BiFTe [P6$_{3}$mc] was studied in PET-MAD-S 1.6+D3(BJ) (machine-learned potential), where its unit cell volume (Z = 2) equals 162.4 Å³.
Within DFT-PBEsol, AgPdTi$_{2}$ [Pmm2] is found to have a unit cell volume (Z = 1) of 62.47 Å³.
Within MACE-MPA-0 (machine-learned potential), URhSb [F-43m] is found to have a unit cell volume of 275.1 Å³ and a number of atoms in the cell of 12.
Within DFT-r2SCAN, Si$_{4}$Ta$_{3}$Zr$_{2}$ [P2$_{1}$/c] is found to have a unit cell volume (18 atoms) of 297.0 Å³.
CrMn$_{3}$O$_{8}$Rb [P2/m] was studied in r²SCAN+rVV10, where its unit cell volume (Z = 1) equals 189.5 Å³.
Within DFT-r2SCAN, Al$_{5}$Ba$_{5}$Sn [P-6m2] is found to have a unit cell volume of 358.2 Å³ and a number of atoms in the cell of 11.
Within r²SCAN+rVV10, K2Te [P63/mmc] is found to have a unit cell volume (6 atoms) of 220.6 Å³ and a volume per atom of 36.76 Å³.
B$_{4}$ReVW$_{2}$ [Pmm2] was studied in DFT-r2SCAN, where its unit cell volume equals 79.28 Å³ and its number of formula units Z equals 1.
AuInSi [I4mm] was studied in PET-OMat-S (machine-learned potential), where its unit cell volume equals 122.6 Å³ and its number of formula units Z equals 2.
cubic NZr was studied in DFT (LDA), where its unit cell volume (Z = 4) equals 92.67 Å³.
Ga2Sb3P3As2 [Imm2] was studied in PET-MAD-S 1.6 (machine-learned potential), where its unit cell volume equals 489.2 Å³, its number of atoms in the cell equals 20 and its volume per atom equals 24.46 Å³.
Within DFT (LDA), rutile GeO$_{2}$ is found to have a unit cell volume of 54.46 Å³ and a number of formula units Z of 2.